First-principles data

Within r2SCAN, NiAl with 1 of 10 Ni atoms replaced by Cu is found to have a volume change on formation from the elements of -10.73 %, an enthalpy of formation from the elements of -0.6377 eV/atom and an energy relative to competing phases of 0.0021 eV/atom. pure PtAl was studied in r2SCAN, where its volume change on formation from the elements equals -7.00 %, its enthalpy of formation from the elements equals -214 kJ/mol, its energy relative to competing phases equals -15.8 kJ/mol, its Young modulus equals 219 GPa, its B0 equals 203 GPa and its shear modulus equals 83 GPa. Within r2SCAN, PtSn4 with 2/4 of the Pt sublattice occupied by Co and 8/16 of the Sn sublattice by Bi (remark: it fails the test of stability) is found to have a volume change on formation from the elements of -10.6 %, an enthalpy of formation from the elements of -0.0283 eV/atom and an energy relative to competing phases of 0.13 eV/atom. CuAl2 with 1/8 of the Cu sublattice occupied by Pd and 5/16 of the Al sublattice by Bi was studied in r2SCAN (remark: it fails the test of stability), where its volume change on formation from the elements equals -2.63 %, its enthalpy of formation from the elements equals 0.00432 eV/atom and its energy relative to competing phases equals 0.23 eV/atom. AuIn2 with 6 of 14 In atoms replaced by Al was studied in r2SCAN, where its volume change on formation from the elements equals 3.20 %, its enthalpy of formation from the elements equals -0.3442 eV/atom and its energy relative to competing phases equals 0.0412 eV/atom. CuAl with Pt on 2 of 10 Cu sites and Pb on 4 of 10 Al sites was studied in r2SCAN (remark: it fails the test of stability), where its volume change on formation from the elements equals 0.62 %, its enthalpy of formation from the elements equals -0.1774 eV/atom and its energy relative to competing phases equals 0.2104 eV/atom. Within r2SCAN, Cu9Al4 with 7 of 36 Cu atoms replaced by Co (remark: it fails the test of stability) is found to have a volume change on formation from the elements of -4.18 %, an enthalpy of formation from the elements of -0.217 eV/atom and an energy relative to competing phases of 0.068 eV/atom. Within r2SCAN, CuAl with Pt on 4 of 10 Cu sites is found to have a volume change on formation from the elements of 0.0400 %, an enthalpy of formation from the elements of -0.617 eV/atom and an energy relative to competing phases of 0.050 eV/atom. Ni3Sn4 with 5 of 12 Sn atoms replaced by Al was studied in r2SCAN (remark: it fails the test of stability), where its volume change on formation from the elements equals -7.11 %, its enthalpy of formation from the elements equals -0.300 eV/atom and its energy relative to competing phases equals 0.13 eV/atom. Within r2SCAN, Co2Al9 with 1/4 of the Co sublattice occupied by Ni and 4/18 of the Al sublattice by Pb (remark: it fails the test of stability) is found to have a volume change on formation from the elements of 1.31 %, an enthalpy of formation from the elements of -0.0838 eV/atom and an energy relative to competing phases of 0.2027 eV/atom. Cu6Sn5 with Pd on 4 of 12 Cu sites and In on 2 of 10 Sn sites was studied in r2SCAN, where its volume change on formation from the elements equals -6.09 %, its enthalpy of formation from the elements equals -0.2470 eV/atom and its energy relative to competing phases equals 0.0031 eV/atom. Within r2SCAN, Au2Al with Pd on 5 of 16 Au sites and Sn on 1 of 8 Al sites is found to have a volume change on formation from the elements of -4.86 %, an enthalpy of formation from the elements of -0.4515 eV/atom and an energy relative to competing phases of 0.0421 eV/atom. PtGa with 1/12 of the Pt sublattice occupied by Ni and 6/12 of the Ga sublattice by Al was studied in r2SCAN, where its volume change on formation from the elements equals -10.6 %, its enthalpy of formation from the elements equals -0.866 eV/atom and its energy relative to competing phases equals 0.0034 eV/atom. Within r2SCAN, Ni3Al with Au on 3 of 15 Ni sites and Sb on 2 of 5 Al sites (remark: it fails the test of stability) is found to have a volume change on formation from the elements of -12.41 %, an enthalpy of formation from the elements of -0.2429 eV/atom and an energy relative to competing phases of 0.0627 eV/atom. Within r2SCAN, pure Au4Al is found to have a volume change on formation from the elements of -1.32 %, an enthalpy of formation from the elements of -102.5 kJ/mol, an energy relative to competing phases of -6.0 kJ/mol, a Young modulus of 61.2 GPa, a B0 of 142 GPa and a shear modulus of 21 GPa. Ag3In with 2 of 15 Ag atoms replaced by Cu was studied in r2SCAN, where its volume change on formation from the elements equals -6.16 %, its enthalpy of formation from the elements equals -0.0183 eV/atom and its energy relative to competing phases equals 0.027 eV/atom. Within r2SCAN, Au10In3 with 3 of 6 In atoms replaced by Bi (remark: it fails the test of stability) is found to have a volume change on formation from the elements of -4.88 %, an enthalpy of formation from the elements of -0.0434 eV/atom and an energy relative to competing phases of 0.0225 eV/atom. Within r2SCAN, Cu6Sn5 with 2 of 10 Sn atoms replaced by Ga is found to have a volume change on formation from the elements of -5.70 %, an enthalpy of formation from the elements of -0.0444 eV/atom and an energy relative to competing phases of 0.026 eV/atom. pure Pt3Sb2 was studied in r2SCAN, where its volume change on formation from the elements equals -11.5 %, its enthalpy of formation from the elements equals -183.0 kJ/mol and its energy relative to competing phases equals -17.5 kJ/mol. Within r2SCAN, Au5Sn with 2/20 of the Au sublattice occupied by Fe and 2/4 of the Sn sublattice by In is found to have a volume change on formation from the elements of -3.81 %, an enthalpy of formation from the elements of -0.0186 eV/atom and an energy relative to competing phases of 0.0611 eV/atom. Ni3Al with 2/15 of the Ni sublattice occupied by Co and 2/5 of the Al sublattice by Bi was studied in r2SCAN (remark: it fails the test of stability), where its volume change on formation from the elements equals -13.7 %, its enthalpy of formation from the elements equals -0.1014 eV/atom and its energy relative to competing phases equals 0.16 eV/atom. Within r2SCAN, Cu9Al4 with 3 of 16 Al atoms replaced by Bi (remark: it fails the test of stability) is found to have a volume change on formation from the elements of -5.92 %, an enthalpy of formation from the elements of -0.1074 eV/atom and an energy relative to competing phases of 0.0899 eV/atom. Within r2SCAN, NiSn with 1 of 10 Ni atoms replaced by Zn is found to have a volume change on formation from the elements of -9.85 %, an enthalpy of formation from the elements of -0.248 eV/atom and an energy relative to competing phases of 0.0074 eV/atom. Within r2SCAN, pure Cu2Al3 is found to have a volume change on formation from the elements of 2.93 %, an enthalpy of formation from the elements of -93.0 kJ/mol, an energy relative to competing phases of -0.90 kJ/mol, a Young modulus of 168 GPa, a B0 of 118 GPa and a shear modulus of 67 GPa. Within r2SCAN, pure Pt3In is found to have a volume change on formation from the elements of -10.3 %, an enthalpy of formation from the elements of -167.6 kJ/mol, an energy relative to competing phases of -26.8 kJ/mol, a Young modulus of 189 GPa, a B0 of 219 GPa and a shear modulus of 70 GPa. pure Au3In was studied in r2SCAN, where its volume change on formation from the elements equals -6.77 %, its enthalpy of formation from the elements equals -54.4 kJ/mol, its energy relative to competing phases equals 0.60 kJ/mol, its Young modulus equals 60.3 GPa, its B0 equals 127 GPa and its shear modulus equals 21 GPa. Pd2Al with 1 of 8 Al atoms replaced by Sb was studied in r2SCAN, where its volume change on formation from the elements equals -7.57 %, its enthalpy of formation from the elements equals -0.786 eV/atom and its energy relative to competing phases equals 0.0047 eV/atom. Within r2SCAN, CoBi3 with 10 of 24 Bi atoms replaced by Al (remark: it fails the test of stability) is found to have a volume change on formation from the elements of 5.62 %, an enthalpy of formation from the elements of 0.1156 eV/atom and an energy relative to competing phases of 0.4020 eV/atom. Au7In3 with Pd on 8 of 42 Au sites and Al on 7 of 18 In sites was studied in r2SCAN (remark: it fails the test of stability), where its volume change on formation from the elements equals -3.81 %, its enthalpy of formation from the elements equals -0.3089 eV/atom and its energy relative to competing phases equals 0.0243 eV/atom. Pd5Al3 with 8/20 of the Pd sublattice occupied by Zn and 6/12 of the Al sublattice by Ga was studied in r2SCAN (remark: it fails the test of stability), where its volume change on formation from the elements equals -8.90 %, its enthalpy of formation from the elements equals -0.541 eV/atom and its energy relative to competing phases equals 0.058 eV/atom. AuGa2 with Sn on 1 of 14 Ga sites was studied in r2SCAN, where its volume change on formation from the elements equals 1.75 %, its enthalpy of formation from the elements equals -0.211 eV/atom and its energy relative to competing phases equals 0.0099 eV/atom. Within r2SCAN, pure Co3Sn2 is found to have a volume change on formation from the elements of -12.06 %, an enthalpy of formation from the elements of 13.95 kJ/mol and an energy relative to competing phases of 18.60 kJ/mol.